Simulation summary

| crystal | space group | system | method | remark | result |
|---|---|---|---|---|---|
| benitoite-type BaSi<sub>4</sub>O<sub>9</sub> | - | hole transport | HSE06 + spin-orbit coupling | - | Seebeck coefficient S at T = 900 K and doping concentration 1e+18 cm⁻³ 799 μV K⁻¹; Seebeck coefficient S at T = 900 K and doping concentration 1e+19 cm⁻³ 601 μV K⁻¹; Seebeck coefficient S at T = 900 K and doping concentration 1e+20 cm⁻³ 403 μV K⁻¹; Seebeck coefficient S at T = 900 K and doping concentration 1e+21 cm⁻³ 208 μV K⁻¹ |
| HfZr<sub>2</sub>N<sub>4</sub> | No. 8 | - | DFT (r2SCAN) | doubtful | direction-averaged optical dielectric constant 9.013; direction-averaged n(0) 3.002 |
| Sr<sub>2</sub>CaO<sub>3</sub> | No. 164 | nitrogen atom occupying an oxygen lattice site, Wyckoff 2d, x = 1/3, y = 2/3, z = 0.85, chemical potentials most favourable to this defect | r2SCAN with HSE06 band edges | - | formation energy with the Fermi level at midgap 1.08 eV |
| Pm-3m Mg3NF3(100) on C2/m As2Te3(100) | - | - | r2SCAN+rVV10 with HSE06 band edges | - | valence band discontinuity ΔE<sub>v</sub> (positive if higher in Mg<sub>3</sub>NF<sub>3</sub>) -0.82 eV; conduction band discontinuity ΔE<sub>c</sub> (positive if higher in Mg<sub>3</sub>NF<sub>3</sub>) 3.99 eV |
| SiPS | Pbam | temperature: 300 | Boltzmann equation in the hybrid HSE06 | - | average lattice thermal conductivity at 300 K from the Boltzmann transport equation (HSE06) 16.42 W m⁻¹ K⁻¹; lowest principal lattice thermal conductivity κ<sub>lat</sub> at T = 300 K with the HSE06 hybrid functional 10.09 W m⁻¹ K⁻¹; κ<sub>L</sub>,max/κ<sub>L</sub>,min (HSE06, 300 K) 2.9; mean phonon Γ/ω (HSE06, 300 K) 0.9 %; HSE06 BTE fraction of phonon thermal conductivity arising from intermode tunneling at 300 K 0.71 % |
| CaTaWC | No. 38 | - | DFT (r2SCAN) | - | magnetic moment per atom 0.01 μ_B/atom |
| C<sub>14</sub>H<sub>12</sub>F<sub>2</sub>N<sub>4</sub>O<sub>4</sub> | No. 9 | - | r2SCAN+rVV10 | - | carbon 2p occupation number per atom 2.5; occupied C 2p band center relative to the valence band maximum -5.14 eV; hydrogen 1s occupation number per atom 0.6; occupied H 1s band center relative to the valence band maximum -5.46 eV; oxygen 2p occupation number per atom 4.3; occupied O 2p band center relative to the valence band maximum -3.60 eV |
| Ti<sub>6</sub>C<sub>4</sub>Bi | No. 63 | - | DFT (r2SCAN) | - | density of states at the Fermi level with spin-orbit coupling 0.31 per eV per atom |
| InAl<sub>4</sub>Sb<sub>4</sub>P | No. 8 | - | DFT (PBEsol) | - | V/N 28.0 Å^3/atom |
| TlCuCdTe<sub>2</sub> | No. 62 | - | DFT (r2SCAN) | - | magnetic moment per atom 0.00 μ_B/atom |
| BaCuSbTe<sub>3</sub> | No. 11 | - | r2SCAN+rVV10 | - | heat of formation -0.74 eV per atom |
| KLiCuI<sub>3</sub> | No. 11 | - | r2SCAN+rVV10 | - | heat of formation -1.06 eV per atom |
| Rb<sub>2</sub>TaTe<sub>3</sub> | No. 2 | - | r2SCAN+rVV10 | - | bulk elastic modulus 14 GPa |
| In<sub>3</sub>Al<sub>2</sub>AsSb<sub>4</sub> | No. 160 | - | DFT (LDA) | - | lowest zone-centre optic mode frequency (negative when imaginary) 28.64 cm⁻¹ |
| SrAg<sub>2</sub>FeF<sub>8</sub> | No. 10 | - | r2SCAN+U shifted to the HSE06 gap | - | calculated absorption onset relative to the band gap 0.00 eV; E<sub>onset</sub> (direct absorption, α = 10/μm) 0.88 eV; α<sub>dir</sub>(589 nm) 1.2 per μm |
| ZnHfBi | No. 129 | - | HISS | - | calculated VBM–CBM gap 0.00 eV |
| InCr<sub>2</sub>F<sub>6</sub> | No. 5 | - | hybrid DFT (HSE06) | - | calculated min. direct gap 3.19 eV |
| potassium tetrasilicate wadeite | - | temp. 600 K | DFT (r2SCAN) | - | 50% thermal conductivity accumulation frequency 94 cm⁻¹; 90% thermal conductivity accumulation frequency 483 cm⁻¹ |
| Sr<sub>3</sub>ZrSi<sub>2</sub>O<sub>9</sub> | No. 14 | - | DFT (r2SCAN) | - | shear elastic modulus 53 GPa; tensile modulus 136 GPa |
| antiperovskite MgCo<sub>3</sub>C | - | - | DFT (r2SCAN) | - | magnitude of the Co quadrupole coupling constant 42.0 MHz; highest Co NQR frequency 8.44 MHz; main component V<sub>zz</sub> of the EFG tensor at C -0.40 ×10²¹ V/m²; asymmetry parameter of the electric field gradient at C 0.00 |
| Y<sub>8</sub>Sn<sub>3</sub>Te<sub>4</sub>Se | No. 166 | 119Sn Mössbauer parameters | r2SCAN+rVV10 | - | isomer shift (IS) at the Sn site relative to CaSnO<sub>3</sub> or SnO<sub>2</sub> 1.86 mm/s; electric quadrupole splitting at the tin nucleus -0.09 mm/s; main component V<sub>zz</sub> of the EFG tensor at Sn 0.96 ×10²¹ V/m²; asymmetry parameter of the electric field gradient at Sn 0.69 |
| HgGaAlTe<sub>2</sub>Se<sub>2</sub> | No. 5 | - | r2SCAN+rVV10 shifted to the HSE06 gap | - | calculated absorption onset relative to the band gap 0.27 eV; E<sub>onset</sub> (direct absorption, α = 10/μm) 2.57 eV; α<sub>dir</sub>(589 nm) 3.8 per μm; ideal solar cell efficiency η (thickness L = 0.5 μm, direct absorption) 23.8 % |
| V<sub>2</sub>O<sub>3</sub>(SO<sub>4</sub>)<sub>2</sub> | No. 14 | - | DFT (r2SCAN) | - | elastic constant C<sub>44</sub> 44.2 GPa; elastic constant C<sub>55</sub> 28.7 GPa; elastic constant C<sub>66</sub> 30.8 GPa; elastic constant C<sub>15</sub> 12.1 GPa; elastic constant C<sub>25</sub> 7.4 GPa; elastic constant C<sub>35</sub> 10.1 GPa |
| HgCdTe<sub>2</sub>(100) [zincblende (110)] with a ZnF<sub>2</sub>(110) overlayer, lattice match 3 | - | - | r2SCAN+rVV10 | - | ideal work of separation 0.658 J/m²; shortest interatomic distance across the interface 2.29 Å; interfacial dipole 1.11 eV |
| NiAu<sub>5</sub>Zn<sub>6</sub> | No. 71 | - | DFT (r2SCAN) | - | calculated VBM–CBM gap 0.00 eV |
| trihafnium tetranitride | No. 12 | - | r2SCAN + spin-orbit coupling | - | valence-band spin splitting Δ<sub>v</sub> 0.00 meV; valence-band spin-splitting coefficient α 0.00 eV Å; conduction band spin-splitting energy 0.00 meV; spin-splitting coefficient α for conduction electrons 0.00 eV Å |
| Cd<sub>2</sub>BeO<sub>3</sub> | No. 36 | lithium atom occupying a cadmium lattice site | r2SCAN with HSE06 band edges | - | number of unpaired electrons in the +1 charge state 0.00; number of unpaired electrons in the 0 charge state 1; number of unpaired electrons in the -1 charge state 0.00 |
| magnesium methanide | No. 225 | zinc atom occupying a magnesium lattice site, growth conditions giving the lowest defect formation energy | r2SCAN with HSE06 band edges | - | formation energy with the Fermi level at midgap 0.79 eV |
| KSr2BiF8 | I4/mmm | - | hybrid DFT (HSE06) | - | calculated VBM–CBM gap 7.06 eV |
| Mn<sub>3</sub>CAs | No. 63 | - | DFT (r2SCAN) | - | average Bader volume of Mn 10.6 Å^3; average Bader volume of C 10.8 Å^3; average Bader volume of As 19.3 Å^3 |
| Mg3Sb | Pm-3m | - | DFT (r2SCAN) | - | smallest magnesium–magnesium separation d<sub>min</sub> 3.16 Å; nearest-neighbour bond length d(Mg–Sb) 3.16 Å |
| CsNpPuCl<sub>6</sub> | No. 15 | - | r2SCAN+rVV10 | - | energy above the convex hull 93 meV/atom; cohesive energy 4.28 eV per atom; crystallographic density D<sub>x</sub> 4.14 g/cm3; ΔE<sub>f</sub> with SOC -2.295 eV per atom |